Formula  Space group  Case  Method  Remark  Result
BaCa₂In₆O₁₂  P-6  -  r2SCAN meta-GGA  -  average on-site IFC (Ba) 109 N/m; average on-site IFC (Ca) 133 N/m; average on-site IFC (In) 260 N/m; average on-site IFC (O) 162 N/m
C  -  Pt migration by the interstitial mechanism, diamond-cubic, charge 0  CCSD(T) embedded in RPA+  HSE06's own value at that k-point differs by 0.41 eV from that with the cell's usual sampling, so the defect's levels disperse or its state differs  barrier to long-range migration in 3D 4.70 eV
ZnVO₃  Pnma  -  r2SCAN+U  -  bulk modulus 212 GPa
Rb₂GaWF₆  Fm-3m  -  r2SCAN+U  -  maximum spin moment within an atomic sphere 1.50 μ_B
SrMnZrN₃  P2₁/m  (001)-oriented surface, 14.6 Å film  DFT (PBEsol)  -  magnetic moment 0.21 μB/atom
ordered Mg₀.₂Hg₀.₈Se₀.₄Te₀.₆  R3m  -  r2SCAN meta-GGA  without LO-TO splitting  top zone-centre optical mode 260 1/cm
C6H5N3  P21/m  -  r2SCAN+rVV10  -  effective hole mass parallel to a 3.8 m0; hole mass along the b-axis 15 m0; out-of-plane hole effective mass (⊥ ab) 16 m0
ZrS₃  P2₁/m  +4.5% shear strain between [001] and [010]  SCAN+rVV10  -  conduction-band effective mass 0.75 m0
CuHgI₃  C2/m  -  r2SCAN+rVV10  -  average volume per atom 35.8 A^3/atom
Sr₄CuO₅  Cmcm  -  HSE06 hybrid DFT  -  formation enthalpy -2.36 eV/atom
NaCl(100)/SrS₂(001) heterointerface  -  -  r2SCAN+rVV10 with HSE06 band edges  -  valence-band offset (NaCl minus SrS₂) -2.33 eV; conduction-band offset (NaCl minus SrS₂) 1.98 eV
ScAgIn  Pm  -  DFT (PBEsol)  doubtful: it relaxed to a cell whose proportions differ from the given one's by over 8%  density of electronic states g(E) within roughly 0.4 eV on either side of the Fermi level 0.698 states/eV per atom
AgAu₃Bi₄O₈  R-3m  -  MACE-MPA-0 (machine-learned potential)  -  VRH shear modulus G 19.09 GPa; E_Hill 52.96 GPa; C11 96.58 GPa; C12 51.01 GPa; C13 67.30 GPa; C33 181.7 GPa
TiS₂  I4/m  -  DFT (PBEsol)  -  minimum optical phonon frequency ω_min at the Γ point (imaginary modes negative) 79.04 1/cm
YCuMgTe₃  P2₁/m  mobile electrons  HSE06 + SOC  -  thermoelectric power at 900 K and a carrier density of 1e+18 cm⁻³ -503 μV/K; thermoelectric power at 900 K and a carrier density of 1e+19 cm⁻³ -358 μV/K; thermoelectric power at 900 K and a carrier density of 1e+20 cm⁻³ -181 μV/K; thermoelectric power at 900 K and a carrier density of 1e+21 cm⁻³ -75 μV/K
Mg₂MnTaO₆  P1  at 300 K  r2SCAN+U  -  median MFP of heat-carrying phonons 53 nm; median group velocity of heat-carrying phonons 3.7 km/s; median phonon scattering time for heat-carrying modes 13 ps
VMnNiPt  Pmmm  -  r2SCAN meta-GGA  -  vanadium 3d density of states at the Fermi energy per eV per vanadium atom 1.03; manganese 3d density of states at the Fermi energy per eV per manganese atom 0.18; nickel 3d density of states at the Fermi energy per eV per nickel atom 0.34; platinum 5d density of states at the Fermi energy per eV per platinum atom 0.14
HfZr2GeO8  Cmm2  -  r2SCAN meta-GGA  without LO-TO splitting  top zone-centre optical mode 799 1/cm
Li₃SbO₄  P2/c  -  r2SCAN meta-GGA  -  αe 2.35; electron polaron stabilization energy 187 meV; m*_pol (electron) 0.94 m0; mean longitudinal optical phonon energy 77 meV
Cu₂ZnSiS₄  Pc  -  DFT (PBEsol)  -  minimum optical phonon frequency ω_min at the Γ point (imaginary modes negative) 67.74 1/cm; direction-averaged optical dielectric constant 7.764; static refractive index n(0) averaged over directions 2.786
Ra4CmIr3O12  C2/m  -  r2SCAN meta-GGA  -  occupation number n_6d per Cm atom 1.5; centroid of the occupied Cm 6d PDOS (EF = 0) -4.21 eV; occupation number n_5f per Cm atom 7.1; centroid of the occupied Cm 5f PDOS (EF = 0) -1.71 eV; number of electrons in occupied 5d states per Ir atom 6.6; DOS-weighted average of E − EF over occupied Ir 5d states -4.19 eV
Mg23Al30  R-3  (0001) surface, ending in Mg over 3 Al and, on the other side, ending in 3 Al over 6 Mg  r2SCAN meta-GGA  -  mean surface energy γ 0.81 J m⁻²; average isotropic surface stress (positive = tensile) 1.0 N/m
Ba₂B₄Se₁₃  P2₁/c  -  r2SCAN meta-GGA  -  conduction-band effective mass 1.40 m0
MnNpSe3  Cmcm  -  r2SCAN meta-GGA  -  number of electrons in occupied 3d states per Mn atom 5.3; DOS-weighted average of E − EF over occupied Mn 3d states -3.38 eV; number of electrons in occupied 6d states per Np atom 2.2; number of electrons in occupied 5f states per Np atom 4.0; DOS-weighted average of E − EF over occupied Np 5f states -1.40 eV; number of electrons in occupied 4p states per Se atom 4.6